Task: estimate the DFT (r2SCAN) result for rhombohedral MgBe₄S₂Se₃ [R3m, #160].
Answer: formation energy -1.10 eV per atom